Calculated properties

## tetragonal Ba2SnTiO6 in P4/mmm, tetragonal
r²SCAN results
unit-cell volume: 134.7 Å³
number of formula units Z: 1

## tetragonal BaPt2P2 in P4/mmm, tetragonal
r²SCAN results
unit-cell volume (5 atoms): 103.0 Å³

## rhombohedral Na2Zn9Al8 in R-3m, rhombohedral
r²SCAN results
unit-cell volume (hexagonal axes): 940.5 Å³
number of formula units Z: 3

## CeFeCoGe2 in I-4m2
PBEsol results
unit-cell volume (10 atoms): 158.1 Å³
volume per atom: 15.81 Å³

## trigonal Hf3TiBi2P2 in P3m1, trigonal
PET-OMAD-S (machine-learned potential) results
unit-cell volume: 160.8 Å³
number of formula units Z: 1

## rhombohedral TiSSe in R3m, rhombohedral
r2SCAN+D3(BJ) results
unit-cell volume (hexagonal axes, Z = 3): 186.7 Å³
volume per atom: 20.74 Å³

## monoclinic Sr2UTiS6 in C2/m, monoclinic
r²SCAN results
unit-cell volume: 480.8 Å³
number of atoms in the cell: 20

## monoclinic ordered BaZn2Si0.5Ge1.5O7 in Pm, monoclinic
PBEsol results
unit-cell volume: 355.5 Å³
number of atoms in the cell: 24

## NaCl (table salt)
r2SCAN+rVV10 results
unit-cell volume: 172.6 Å³
number of formula units Z: 4

## WCo3 in I4/mmm
PBEsol results
unit-cell volume: 90.43 Å³
number of atoms in the cell: 8

## InSb (indium(III) antimonide)
PBEsol results
unit-cell volume (Z = 4): 276.9 Å³

## hexagonal CsAcO2 in P63/mmc, hexagonal
r²SCAN results
unit-cell volume: 182.6 Å³
number of atoms in the cell: 8